Sc<sub>9</sub>HfAl<sub>2</sub> [P4/mmm, #123]
functional: r²SCAN
energy above hull: 68 meV/atom
cohesive energy: 4.28 eV/atom
states at Fermi level: 0.92 per eV per atom
unenhanced Sommerfeld coefficient: 25.9 mJ/(mol K²)
density: 3.90 g/cm³
formation energy with spin-orbit coupling: -0.131 eV/atom

Sc<sub>4</sub>MgRu<sub>3</sub> [P4/mmm, #123]
functional: r²SCAN
energy above hull: 37 meV/atom
cohesive energy: 5.06 eV/atom
states at Fermi level: 0.50 per eV per atom
unenhanced Sommerfeld coefficient: 9.36 mJ/(mol K²)
density: 6.02 g/cm³

BaLaB<sub>12</sub> [P4/mmm, #123]
functional: r²SCAN
energy above hull: 0.0 meV/atom
cohesive energy: 6.30 eV/atom
states at Fermi level: 0.08 per eV per atom
unenhanced Sommerfeld coefficient: 2.7 mJ/(mol K²)
density: 4.53 g/cm³

Ta<sub>2</sub>MnFe<sub>3</sub> [P6<sub>3</sub>/mmc, #194]
functional: r²SCAN
energy above hull: 26 meV/atom
cohesive energy: 5.60 eV/atom
states at Fermi level: 0.76 per eV per atom
unenhanced Sommerfeld coefficient: 10.68 mJ/(mol K²)
density: 11.97 g/cm³
formation energy with spin-orbit coupling: -0.085 eV/atom

YRhSi3 [Cmmm]
functional: r²SCAN
energy above hull: 43 meV/atom
cohesive energy: 5.49 eV/atom
states at Fermi level: 0.43 per eV per atom
unenhanced Sommerfeld coefficient: 5.10 mJ/(mol K²)
density: 5.19 g/cm³

NdFe4Al8 [I4/mmm]
functional: r²SCAN
energy above hull: 0.0 meV/atom
states at Fermi level: 0.53 per eV per atom
unenhanced Sommerfeld coefficient: 16.2 mJ/(mol K²)
density: 4.99 g/cm³
net moment without 4f moments: 7.38 μB per formula unit

Mg<sub>8</sub>Pd [I4/mmm, #139]
functional: r²SCAN
energy above hull: 47 meV/atom
cohesive energy: 2.12 eV/atom
states at Fermi level: 0.30 per eV per atom
unenhanced Sommerfeld coefficient: 6.30 mJ/(mol K²)
density: 2.70 g/cm³

HfTaNb14 [Cmmm]
functional: r²SCAN
energy above hull: 19 meV/atom
cohesive energy: 6.51 eV/atom
states at Fermi level: 1.40 per eV per atom
unenhanced Sommerfeld coefficient: 52.6 mJ/(mol K²)
density: 9.44 g/cm³
formation energy with spin-orbit coupling: 0.017 eV/atom